{"formula": "SrCdO2", "sg": "R-3m", "xc": "SCAN0", "calculated Eg^dir [eV]": 4.621}
{"formula": "Al4P2AsSb", "sg": "Amm2", "case": "+1.5% biaxial strain in the (001) plane, other dimensions held", "xc": "vdW-DF-cx", "calculated Eg^dir [eV]": 0.664}
{"formula": "ordered In0.4Ga0.6As0.8P0.2", "sg": "I-4m2", "xc": "B3PW91", "calculated Eg^dir [eV]": 1.210}
{"formula": "Cd4S3Te", "sg": "Cm", "xc": "HSE06", "calculated Eg^dir [eV]": 1.291}
{"formula": "ordered CdSe0.5S0.25Te0.25", "sg": "Pm", "xc": "PBEsol", "calculated Eg^dir [eV]": 0.228}
{"formula": "CsAgPo", "sg": "P4/nmm", "case": "biaxially strained by +3% in the (001) plane, cell otherwise fixed", "xc": "CAM-B3LYP+SOC", "calculated Eg^dir [eV]": 2.364, "elastic strain energy [meV/atom]": 7.596, "half-trace of the in-plane stress tensor (compression negative) [GPa]": 0.960}
{"formula": "Ag2TaAsO6", "sg": "P-1", "xc": "HISS", "calculated Eg^dir [eV]": 4.261}
{"formula": "WSe3O12", "sg": "C2", "case": "+1% uniaxial deformation along [001]", "xc": "HSE06", "calculated Eg^dir [eV]": 1.591, "elastic strain energy [meV/atom]": 0.684, "uniaxial stress (+ tensile, − compressive) [GPa]": 2.686}
{"formula": "Cd4MgHgSe4Te2", "sg": "Pmm2", "case": "3 GPa", "xc": "AM05", "calculated Eg^dir [eV]": 0.393}
{"formula": "Ge4SOTe2", "sg": "Fmm2", "xc": "HSE06", "calculated Eg^dir [eV]": 0.757}
{"formula": "NaBC", "sg": "P-6m2", "xc": "MN12-SX", "calculated Eg^dir [eV]": 1.732}
{"formula": "SrAl2S4", "sg": "I422", "case": "keeping the BaAl2S4 lattice", "xc": "HISS", "calculated Eg^dir [eV]": 5.418}
{"formula": "CsLiZnO2", "sg": "I-4m2", "xc": "DSH", "calculated Eg^dir [eV]": 5.792}
{"formula": "YAl2N3", "sg": "Cmc21", "xc": "HISS", "calculated Eg^dir [eV]": 4.155}
{"formula": "HgRh2O4", "sg": "Fd-3m", "xc": "r2SCAN", "calculated Eg^dir [eV]": 0.961}
{"formula": "LaCu2InO4(11-20) surface", "sg": "P-3m1", "case": "7.2 Å thick", "xc": "HSE12s+SOC", "calculated Eg^dir [eV]": 2.078}
{"formula": "Mg2Cd2S3Se", "sg": "R3m", "xc": "HSE06", "calculated Eg^dir [eV]": 2.280}
{"formula": "HgPbSe2", "sg": "P-4m2", "case": "+1% isotropic strain within the (110) plane", "xc": "r2SCAN", "calculated Eg^dir [eV]": 0.974}
{"formula": "FePSe", "sg": "P21/c", "case": "+1.5% uniaxial strain along [001], other dimensions held", "xc": "B1WC", "calculated Eg^dir [eV]": 1.566}
{"formula": "KSe", "sg": "Immm", "xc": "LDA", "remark": "doubtful: it relaxed to a cell whose proportions differ from the given one's by over 8%", "calculated Eg^dir [eV]": 0.994}
{"formula": "HgInAsS", "sg": "R3m", "xc": "HSE06", "calculated Eg^dir [eV]": 0.349, "reciprocal of the direction-averaged inverse hole effective mass [m0]": 0.096}
{"formula": "CaCdAg4S4", "sg": "C2/m", "xc": "SCAN", "calculated Eg^dir [eV]": 0.346}
{"formula": "SnPb5SeTe5", "sg": "Cm", "xc": "HSE06", "calculated Eg^dir [eV]": 0.978}
{"formula": "InAl2P2Sb", "sg": "P3m1", "case": "+1.2% isotropic strain within the (0001) plane", "xc": "HSE06", "calculated Eg^dir [eV]": 0.346}
{"formula": "CsY2TlTe4", "sg": "P-6m2", "xc": "HSE06", "calculated Eg^dir [eV]": 2.571}
{"formula": "BaPbTi2O6", "sg": "Amm2", "case": "20 GPa", "xc": "HSE06", "calculated Eg^dir [eV]": 3.123}
{"formula": "Sr2PdSe", "sg": "R-3m", "case": "on the lattice of Ba2PdSe", "xc": "LDA", "calculated Eg^dir [eV]": 0.739}
{"formula": "SnGe2Se3", "sg": "P2_1/m", "xc": "r2SCAN+rVV10", "calculated Eg^dir [eV]": 0.280}
{"formula": "ordered Sc0.875Al0.125N", "sg": "P4/mmm", "xc": "PBE0", "calculated Eg^dir [eV]": 1.648}
{"formula": "Hg2ZnSSe2", "sg": "P3m1", "xc": "M06-SX", "calculated Eg^dir [eV]": 0.454}
{"formula": "LaHfSbO6", "sg": "P312", "xc": "HSE06", "calculated Eg^dir [eV]": 5.269}
{"formula": "SrCu2SiSe4", "sg": "I222", "xc": "HSE06", "calculated Eg^dir [eV]": 1.323, "median photon energy hν for optical transitions [eV]": 6.130}